Computed values

[PBEsol+DMFT] nickel tin bismuth antimonide (NiSnBiSb) [Pm, no. 6], 1:1 superlattice: electronic specific heat coefficient = 6.792 mJ/(mol K²)